Simulation summary

[r²SCAN+rVV10 with HSE06 band edges] ZnMgSe2 (P-4m2), Mg vacancy (V_{Mg}), in the growth that favours it most (remark: further charges may be stable): defect formation energy at mid-gap = 1.53 eV
[r²SCAN] Y2ON (R-3m): B_0 = 164 GPa
[HSE06] ScYSrTe4 (P2/m): calculated minimum direct band gap = 1.05 eV, calculated E_g (with SOC) = 0.77 eV, density ρ = 5.00 g/cc, decomposition energy ΔE_d (compound minus competing phases) = 26 meV atom⁻¹
[r²SCAN] La2PtSn4 (Amm2): 5s-projected electron count per Sn site in the occupied bands = 1.4, occupied Sn 5s band center relative to the Fermi level = -7.35 eV, 5p-projected electron count per Sn site in the occupied bands = 2.7, occupied Sn 5p band center relative to the Fermi level = -2.54 eV
[r²SCAN] PtIrCa6Sr2 (Fm-3m): reflectance at a wavelength of 450 nm = 51 %, reflectance at a wavelength of 550 nm = 48 %, reflectance at a wavelength of 633 nm = 53 %, reflectance at a wavelength of 650 nm = 52 %
[r²SCAN] NbNi4Cu (F-43m): volume = 11.8 Å3/atom
[r²SCAN] AlIn3Pd4 (R3): volume = 17.1 Å3/atom
[r²SCAN] CoFeB glass (atomic ratio Co:Fe:B = 51:31:18) (remark: a learned potential made the glass): density ρ = 8.012 g/cc, CN_avg = 12.335, mean bond length = 2.445 Å, ΔE_f = 0.011 eV per atom
[r²SCAN] In2ZnTeS3 (P1) (remark: signs depend on the cell's orientation): nonlinear optical coefficient d14 = 32.2 pm/V, nonlinear optical coefficient d11 = 9.71 pm/V, nonlinear optical coefficient d22 = 8.83 pm/V, nonlinear optical coefficient d12 = 8.26 pm/V, nonlinear optical coefficient d23 = 7.54 pm/V, nonlinear optical coefficient d32 = 4.04 pm/V
[r²SCAN] tetragonal scheelite VBiO4, (112) surface, O termination above O: displacement of surface oxygen atoms away from the middle of the slab = -0.16 Å
[r²SCAN+D3(BJ)-ATM] GeBiTe3 (R-3): electron effective mass = 0.12 m₀
[r²SCAN] beta-BaP2O6 (remark: signs depend on the cell's orientation): piezoelectric stress coefficient e14 = 0.03 C/m2, piezoelectric stress coefficient e25 = 0.11 C/m2, piezoelectric stress coefficient e36 = 0.01 C/m2
[r²SCAN] AuPd3Ti (P-1): ρ × λ (worst axis) = 27.4 ×10⁻¹⁶ Ω m²
[r²SCAN] V2Bi24O41 (P222): B_0 = 56 GPa
[r²SCAN+U] Mn3Tl2O8 (C2/m): NN Mn–O separation = 1.90 Å, NN Tl–O separation = 2.15 Å
[r²SCAN+rVV10] SnCa3Br8 (R-3m): mean Bader atomic volume of calcium = 13.8 Å³, mean Bader atomic volume of tin = 23.2 Å³, mean Bader atomic volume of bromine = 40.4 Å³
[MACE-MPA-0 (machine-learned potential)] alpha-MoNiO4 (C2/m), +0.8% biaxial strain in the (001) plane: volume = 12.9 Å3/atom
[LDA] Pb2Hg3Te5 (I-4m2), on the lattice of Cd2Hg3Te5: calculated energy band gap = 0.50 eV
[r²SCAN] SrIr6SiAs3 (P-6m2): EFG V_zz (Sr) = -1.66 ×10²¹ V/m², asymmetry parameter of the electric field gradient at Sr = 0.00, absolute value of the nuclear quadrupole coupling constant of strontium = 12.3 MHz, highest ν_NQR(Sr) = 2.04 MHz, asymmetry parameter of the electric field gradient at Si = 0.00
[r²SCAN] In3AuAg3O8 (P-1): paramagnetic Curie temperature θ_p = -86 K
[r²SCAN] NiLaGe2 (Cmcm): mean imaginary part of the interband dielectric function from 800 to 2500 nm = 23
[r²SCAN with HSE06 band edges] trimolybdenum silicide on beryllium telluride (001) (remark: this method failed a lab check: a barrier's change between two contacts on one III–V crystal; this method failed a lab check: a barrier's change between two nitrides or other such compounds on Si or Ge): n-SBH = 1.94 eV, p-SBH = 0.47 eV
[r²SCAN] RhRuScSb (F-43m): 5s-projected electron count per Sb site in the occupied bands = 1.4, occupied Sb 5s band center relative to the Fermi level = -11.26 eV, 5p-projected electron count per Sb site in the occupied bands = 3.3, occupied Sb 5p band center relative to the Fermi level = -5.08 eV
[r²SCAN+rVV10] Sn3As2S6 (P-3): absolute value of the nuclear quadrupole coupling constant of sulfur = 21.6 MHz, highest ν_NQR(S) = 11.6 MHz
[r²SCAN] TlNaFr2F6 (Fm-3m): Bader partial charge averaged over Fr sites = 0.94 e, Bader partial charge averaged over Na sites = 0.91 e, Bader partial charge averaged over Tl sites = 1.89 e, Bader partial charge averaged over F sites = -0.78 e
[HSE06] ThAg2F6 (Immm): calculated minimum direct band gap = 4.29 eV, calculated E_g (with SOC) = 4.20 eV, calculated direct band gap with SOC = 4.20 eV
[r²SCAN] Cu2BaO2 (I4_1/amd): CBM shift per unit temperature at 300 K excluding lattice expansion = 0.03 meV/K, ZPR_c at fixed lattice constants = -38 meV, conduction band edge shift at 300 K (fixed lattice) = -22 meV
[r²SCAN] In5AuBa2 (Amm2): magnetic moment = 0.00 μB per atom
[r²SCAN] Pt3W2Nb (P4/mmm): e-ph resistivity at 300 K (I ∥ ab) = 18.57 μΩ cm, phonon-induced electrical resistivity in the c direction at 300 K = 30.40 μΩ cm, e-ph coupling constant = 0.712, 300 K electron mean free path = 5.909 nm
[r²SCAN+rVV10] amorphous Hf–La–Si–O (19.8 at.% Hf, 12.4 at.% La, 3.2 at.% Si and 64.6 at.% O) (remark: a learned potential made the glass): κ_min (Cahill-Pohl, 300 K) = 0.80 W m-1 K-1, Cahill-Pohl minimum thermal conductivity at high temperature = 0.87 W m-1 K-1, longitudinal sound velocity = 4.50 km/s, shear wave velocity = 2.26 km/s
[r²SCAN+rVV10] AuAsO2 (C2), at 300 K: v_median of heat carriers along the axis of largest κ = 1.5 km/s, median heat-carrier lifetime in the most thermally conductive direction = 10 ps
[r²SCAN + spin-orbit coupling] C12H18Br2 (P2_1/c): r2SCAN-calculated gap including spin-orbit effects = 4.69 eV